Calculated properties

Pb3MgS4 (space group P4/mmm) / DFT (PBEsol) (remark: doubtful: the gap is so narrow that the bands may be crossed or inverted) / calculated smallest direct gap 0.142 eV
WMoSe2S2 (space group P-6m2), temperature: 300 / r2SCAN+rVV10 / lattice contribution to the thermal conductivity at 300 K, maximized over direction (Boltzmann equation, r2SCAN functional) 88.11 W m⁻¹ K⁻¹ / lattice contribution to the thermal conductivity at 300 K (directional average, single isotope per element, r2SCAN + BTE) 69.60 W m⁻¹ K⁻¹ / four-phonon contribution to the total scattering rate of heat-carrying phonons at 300 K (BTE, r2SCAN) 3.0 % / κ-weighted median phonon MFP (r2SCAN, BTE, 300 K) 215.5 nm / r2SCAN-BTE κ_l ∥ a at 300 K 88.11 W m⁻¹ K⁻¹ / κ_ph(300 K) parallel to b from the Peierls–Boltzmann equation at the r²SCAN level 88.11 W m⁻¹ K⁻¹
Ba5SnTe6 (space group C2/m), Sn-site Dy / HSE06 hybrid DFT (remark: 4f levels left out) / (+/0) donor level above the valence band 2.30 eV / donor ionization energy (+/0) 0.00 eV
Hf2NbSn (space group Cmcm), (1 1 0) facet / r2SCAN meta-GGA / vacuum work function 4.03 eV
Ba2YbIrO6 (space group Fm-3m), T = 600 K / r2SCAN meta-GGA / median mean free path of heat-carrying phonons 6.7 nm / κ-weighted median phonon speed 2.4 km/s / median lifetime of the phonons responsible for heat conduction 3.5 ps
Ga2SBr2 (space group P2_1/m) / r2SCAN+rVV10 / mean Ga Bader volume 16.4 Å³ / mean S Bader volume 34.1 Å³ / mean Br Bader volume 38.4 Å³
Ba2CeZnSe5 (space group Cmc2_1) / r2SCAN+rVV10 / mean Ba Bader volume 26.9 Å³ / mean Ce Bader volume 19.5 Å³ / mean Zn Bader volume 14.8 Å³ / mean Se Bader volume 34.8 Å³
C12H40As2Mn3N8S8 (space group P-1) / r2SCAN+rVV10 / E_exf 11.1 meV/Å² / exfoliation energy 11 meV per atom / ionization potential (IP) of the isolated layer 3.88 eV / electron affinity of the monolayer 2.70 eV